Compound; Method; Remark; Result
Pm-3m TiIr3(110) on Pm-3m Ca3SnO(110); r2SCAN+rVV10; this method failed a lab check: work of separation; W_sep 2.48 J/m2
SnNb2O6(100) with an AlPO4(10-10) overlayer; r2SCAN+rVV10; -; "W_sep 0.32 J/m2; minimum interfacial distance 2.24 Å; interface dipole potential step ΔV 0.93 eV"
Fd-3m NdPt2(111) on P63/mmc Ru(0001); r2SCAN+rVV10; -; "W_sep 3.70 J/m2; minimum interfacial distance 2.69 Å; contact potential difference Φ(NdPt2) − Φ(Ru) -1.08 eV"
Al3Sc(111) in contact with Al2O3(01−12) (corundum type); r2SCAN+rVV10; this method failed a lab check: a work of adhesion's change between two substrates; "W_sep 1.25 J/m2; W_adh (upper limit 2 × metal surface energy) 1.25 J/m2; contact angle θ 100 degrees"
CrSb(0001) with a CuAl(001) overlayer; r2SCAN+rVV10; -; "W_sep 2.93 J/m2; minimum interfacial distance 2.52 Å; contact potential difference Φ(CuAl) − Φ(CrSb) 1.02 eV"
LaRhO3(110) with a NbGa3(112) overlayer; r2SCAN+rVV10; this method failed a lab check: work of separation; W_sep 2.59 J/m2
GaAs(110) with a Ca2V2O7(001) overlayer; r2SCAN+rVV10; -; "W_sep 0.428 J/m2; minimum interfacial distance 1.96 Å; interface dipole potential step ΔV -0.884 eV"
AlInAs2(100) [zincblende (110)] with a TiNiSn(110) overlayer; r2SCAN+rVV10; -; "W_sep 2.50 J/m2; minimum interfacial distance 2.35 Å; interface dipole potential step ΔV 0.07 eV"
KCl(100) with a ScPtSb(110) overlayer, lattice match 3; r2SCAN+rVV10; -; "W_sep 0.553 J/m2; minimum interfacial distance 2.62 Å; interface dipole potential step ΔV 1.89 eV"
Mg2PN3(100) with a monoclinic ZrO2(110) overlayer; r2SCAN+rVV10; -; "W_sep 1.63 J/m2; minimum interfacial distance 2.02 Å; interface dipole potential step ΔV 0.518 eV"
Ca3BiN(110) with a BAs(110) overlayer; r2SCAN+rVV10; -; "W_sep 0.738 J/m2; minimum interfacial distance 2.98 Å"
Pa-3 CoS2(100) on Cmc21 Cs2S3(010); r2SCAN+rVV10; this method failed a lab check: work of separation; W_sep 0.40 J/m2
rhombohedral Al2O3(01-12) with a cubic TaN(100) overlayer; r2SCAN+rVV10; this method failed a lab check: work of separation; W_sep 1.41 J/m2
IrSi(010) with a Cs(110) overlayer; r2SCAN+rVV10; -; "W_sep 1.10 J/m2; minimum interfacial distance 3.22 Å; contact potential difference Φ(Cs) − Φ(IrSi) -2.80 eV"
PdTe(10-10) with a PtSb(10-10) overlayer; r2SCAN+rVV10; -; "W_sep 1.51 J/m2; minimum interfacial distance 2.77 Å; contact potential difference Φ(PtSb) − Φ(PdTe) -0.26 eV"
MoO3(100) with a Sc2O2S(0001) overlayer; r2SCAN+rVV10; -; "W_sep 0.28 J/m2; minimum interfacial distance 2.48 Å; interface dipole potential step ΔV -0.95 eV"
LuMg(111) with an Au(111) overlayer; r2SCAN+rVV10; -; "W_sep 3.80 J/m2; minimum interfacial distance 2.64 Å; contact potential difference Φ(Au) − Φ(LuMg) 2.27 eV"
SnS(100) with a Lu2SiO5(20-1) overlayer; r2SCAN+rVV10; -; "W_sep 0.544 J/m2; minimum interfacial distance 2.35 Å; interface dipole potential step ΔV 0.0110 eV"
P63/mmc Zn(0001) on P63mc GaN(10-10); r2SCAN+rVV10; this method failed a lab check: work of separation; W_sep 1.32 J/m2
Fm-3m MgS(100) on I-42m Zr3GeO8(001); r2SCAN+rVV10; -; "W_sep 1.53 J/m2; minimum interfacial distance 2.00 Å; interface dipole potential step ΔV -0.536 eV"
MgF2(100) with an AlP(110) overlayer; r2SCAN+rVV10; -; "W_sep 0.89 J/m2; minimum interfacial distance 1.77 Å; interface dipole potential step ΔV 0.53 eV"
Fm-3m Ag(111) on Pnma GeSe(100); r2SCAN+rVV10; this method failed a lab check: work of separation; W_sep 0.90 J/m2
W(110) on MgCO3(10−14) (calcite structure); r2SCAN+rVV10; this method failed its lab check; "W_sep 0.68 J/m2; W_adh (upper limit 2 × metal surface energy) 0.68 J/m2; contact angle θ 146 degrees"
Mg(0001) on VB(111) (CrB structure); r2SCAN+rVV10; -; "W_sep 2.34 J/m2; W_adh (upper limit 2 × metal surface energy) 1.33 J/m2; contact angle θ 0 degrees; interfacial distance 1.91 Å"